Simulation summary

r2SCAN+rVV10 run on Rb2TlLaBr6 in P2_1/c, monoclinic finished: unit cell volume = 767.0 Å³, number of formula units Z = 2, volume per atom = 38.35 Å³
r2SCAN-L run on Mg2AuAg in Fm-3m, cubic finished: unit cell volume (Z = 4) = 284.3 Å³
HSE06+D3 run on AgAsO3 in R-3, rhombohedral finished: conventional cell volume (hexagonal axes) = 348.6 Å³, number of formula units Z = 6
r²SCAN run on MgPtIr2O6 in Cmmm, orthorhombic finished: unit cell volume (20 atoms) = 224.8 Å³
r²SCAN run on Sc2HfSe4 in Cmmm, orthorhombic finished: volume of the conventional unit cell = 314.9 Å³, number of formula units Z = 2
r²SCAN run on TaW in Cmmm, orthorhombic finished: conventional cell volume (Z = 2) = 67.12 Å³
r2SCAN+rVV10 run on K2SrThSe4 in P2/m, monoclinic finished: unit cell volume (8 atoms) = 252.7 Å³
r²SCAN run on A15 Ta3Ge finished: unit cell volume (8 atoms) = 136.3 Å³, volume per atom = 17.04 Å³
MACE-MPA-0 (machine-learned potential) run on Mo3GeSi5 in Imm2, orthorhombic finished: unit cell volume (18 atoms) = 249.0 Å³
r²SCAN run on La6MoO12 in R-3 finished: volume of the unit cell (hexagonal axes) = 910.0 Å³, number of formula units Z = 3
PET-OMat-S+D3(BJ) (machine-learned potential) run on Rb2LiAsF6 in Fm-3m finished: unit cell volume (40 atoms) = 595.9 Å³
r²SCAN run on NbPt2Pd6 in C2/m, monoclinic finished: unit cell volume = 272.9 Å³, number of formula units Z = 2
optB88-vdW run on delta1-molybdenum mononitride finished: volume of the conventional unit cell = 20.59 Å³, number of formula units Z = 1, volume per atom = 10.29 Å³
GGA-PBEsol run on Zn2Cd3S3Te2 in C2, monoclinic finished: conventional cell volume = 510.0 Å³, number of atoms in the cell = 20
r²SCAN run on Rh2BeAl in P4/mmm, tetragonal finished: conventional cell volume = 47.52 Å³, number of atoms in the cell = 4
r2SCAN+D3(BJ) run on WNbS2Se2 in P-6m2 finished: unit cell volume (6 atoms) = 119.5 Å³, volume per atom = 19.91 Å³